DFT results

Within r2SCAN, orthorhombic La2ZrTaGe2 (space group Immm, no. 71) (with the lattice vectors of La2HfZrGe2) is found to have an average distance from each atom to its closest neighbor of 2.967 angstrom and an average Ta-site bond length (8 nearest neighbors) of 2.942 angstrom.
Within r2SCAN, the (100) surface of SrMg2AuGa (space group I4mm) (4.4 Å film) is found to have an average distance from each atom to its closest neighbor of 2.690 angstrom, a vertical distance between the film's topmost and bottommost nuclei of 3.083 angstrom and a shortest interatomic distance of 2.507 angstrom.
CeLi2In (space group P4/mmm) (+4.5% shear strain between [001] and [100]) was studied in r2SCAN (remark: doubtful: the cell may not be fully relaxed), where its average distance from each atom to its closest neighbor equals 2.885 angstrom and its shortest In–neighbor distance in the first coordination shell equals 2.838 angstrom.
Within r2SCAN, Si7C (space group Pm) (on the lattice of Ge7C) is found to have an average distance from each atom to its closest neighbor of 2.223 angstrom and a mean first-shell distance ⟨R⟩ for the Si site of 2.356 angstrom.
orthorhombic Ba3Rh(110) (space group Cmcm, no. 63) (film 12.2 angstroms in thickness) was studied in r2SCAN, where its average distance from each atom to its closest neighbor equals 2.926 angstrom, its vertical distance between the film's topmost and bottommost nuclei equals 11.46 angstrom and its shortest interatomic distance equals 2.672 angstrom.
orthorhombic Cu6SnWSe4S4 (space group Imm2, no. 44) (+2.4% (010) biaxial strain, out-of-plane dimension fixed) was studied in HSE06, where its average distance from each atom to its closest neighbor equals 2.362 angstrom, its shortest W–neighbor distance in the first coordination shell equals 2.240 angstrom and its longest W bond length in the first coordination shell equals 2.897 angstrom.
Within r2SCAN, tetragonal Sr4Sb2O (space group I4mm, no. 107) (+2.4% (001) biaxial strain, out-of-plane dimension fixed) is found to have an average distance from each atom to its closest neighbor of 2.894 angstrom, a shortest Sr–neighbor distance in the first coordination shell of 2.550 angstrom and a longest Sr bond length in the first coordination shell of 3.926 angstrom.
rhombohedral ScIn3GaN5(11-20) (space group R3m, no. 160) (film 5.2 angstroms in thickness) was studied in HSE06, where its average distance from each atom to its closest neighbor equals 2.000 angstrom, its vertical distance between the film's topmost and bottommost nuclei equals 3.657 angstrom and its shortest interatomic distance equals 1.848 angstrom.